compound  space group  case  functional  remark  result
glassy Se₄₃Ge₃₄Si₂₃  -  -  r2SCAN with HSE06's shift  a learned potential made the glass; this method failed a lab check: Tauc gap, between like materials  theoretical Tauc gap energy E_T 1.082 eV
WCo7  P-6m2  -  GGA-PBEsol  -  plasma frequency of the majority-spin carriers 2.0 eV; density of states at the Fermi energy in the majority spin channel 0.29 per eV per atom; electron-phonon coupling strength in the majority-spin channel 0.16; transport EPC parameter in the majority spin channel 0.17; ħω_p (minority spin) 2.7 eV; density of states at the Fermi energy in the minority spin channel 0.67 per eV per atom
MnSb₂O₆Te  C2/c  -  r2SCAN+U  -  Mn 3d orbital occupancy per atom 5.1; centroid of the occupied Mn 3d PDOS (E_VBM = 0) -2.88 eV; Sb 5s orbital occupancy per atom 1.6; centroid of the occupied Sb 5s PDOS (E_VBM = 0) -6.91 eV; Sb 5p orbital occupancy per atom 1.5; centroid of the occupied Sb 5p PDOS (E_VBM = 0) -4.21 eV
hexagonal La(OH)₃  -  conduction electrons  r2SCAN with spin–orbit coupling  -  Seebeck coefficient α for a doping density of 1e+18/cm³ at 900 K -580 μV K⁻¹; Seebeck coefficient α for a doping density of 1e+19/cm³ at 900 K -382 μV K⁻¹; Seebeck coefficient α for a doping density of 1e+20/cm³ at 900 K -194 μV K⁻¹; Seebeck coefficient α for a doping density of 1e+21/cm³ at 900 K -57 μV K⁻¹
Ba₂Sr₂As₂O  I4/mmm  -  r2SCAN with spin–orbit coupling  The undoped crystal's own electrons and holes change the coefficient by 10 μV/K or more up to 10¹⁸ per cm³ at 900 K, and the second set's often at heavier doping and lower temperature too. Those values hang on the gap, and on giving electrons and holes the same relaxation time. r2SCAN usually makes a gap too narrow. HSE06 gives these bands a gap of 1.07 eV  600 K intrinsic carrier concentration 8e+15 cm^-3; 900 K intrinsic carrier concentration 2.6e+17 cm^-3
MnPSe₃  R3̄  -  r2SCAN+rVV10 shifted to the HSE06 gap  -  zero-frequency electronic refractive index 2.71; high-frequency dielectric constant ε_∞ 7.33; real refractive index (589 nm) 2.97; Δn (long-wavelength limit) 0.423; double refraction for 589 nm light 0.561; direct absorption edge (α = 1 μm⁻¹) 2.46 eV
Sn3Te2S  C2/c  -  r2SCAN+rVV10  -  formation energy from the elements -0.29 eV atom⁻¹
W₃MoTe₂Se₆  P6̄m2  -  r2SCAN+rVV10  -  average self-force constant of W 336 N/m; average self-force constant of Mo 332 N/m; average self-force constant of Te 197 N/m; average self-force constant of Se 191 N/m